DFT results

BaAuFeF6 (space group C2) / HSE06 (remark: doubtful: two programs disagree under PBEsol; another spin order may be lower) / total magnetic moment per formula unit 5.00 μB
triclinic W7SbO24 (space group P-1) / r²SCAN+U / net magnetic moment 0.00 μB/formula unit
PbCuF4 (space group I4/mcm) / PBEsol / magnetic moment per formula unit 0.00 μB
CuSc4N4 (space group I4/mmm) / r2SCAN / net moment 0.00 μB/formula unit
orthorhombic Sr3O2 (space group Pmmn) / r2SCAN / magnetic moment per formula unit 0.00 μB
orthorhombic AcInO3 (space group Pnma) / HSE06 / net magnetic moment 0.00 μB/formula unit
orthorhombic Mn2FeCo (space group Pmmm) / LDA (remark: another spin order may be lower) / magnetic moment 6.13 μB/formula unit
tetragonal CsLi(N3)2 (space group I-42d) / r2SCAN / net moment 0.00 μB/formula unit
tetragonal Cu2BeSiTe4 (space group I-42m) / HSE06+D3 / magnetic moment 0.00 μB per formula unit
tetragonal Y2Pa3C7 (space group I4/mmm) / r2SCAN / total magnetic moment 0.00 μB/formula unit
monoclinic Gd3Co2Ge4 (space group C2/m) / r2SCAN / magnetic moment per formula unit 0.00 μB
orthorhombic Ba3NTe (space group Cmcm) / r2SCAN (remark: the magnetic order is undecided) / net magnetic moment per formula unit 0.88 μB
FeTeSe (space group P212121) / r2SCAN / magnetic moment 0.00 μB per formula unit
orthorhombic Fe2PtPd (space group Pmmm) / PBEsol (remark: another spin order may be lower) / total spin moment per formula unit 6.61 μB
monoclinic Sr2NiI6 (space group C2/m) / rVV10 (remark: another spin order may be lower) / total magnetic moment 1.95 μB per formula unit
L11 CoPt / PBEsol / net moment 2.14 μB/formula unit